Calculated properties

Within r²SCAN, BaRuIrGe2 (I-4m2) is found to have a Ba 5d partial density of states at the Fermi level per eV per Ba atom of 0.28, a Ru 4d partial density of states at the Fermi level per eV per Ru atom of 0.66, an Ir 5d partial density of states at the Fermi level per eV per Ir atom of 0.29, a Ge 4s partial density of states at the Fermi level per eV per Ge atom of 0.046 and a Ge 4p partial density of states at the Fermi level per eV per Ge atom of 0.20.
AsV (I4₁md) was studied in r²SCAN, where its V 3d partial density of states at the Fermi level per eV per V atom equals 0.36, its As 4s partial density of states at the Fermi level per eV per As atom equals 0.001 and its As 4p partial density of states at the Fermi level per eV per As atom equals 0.026.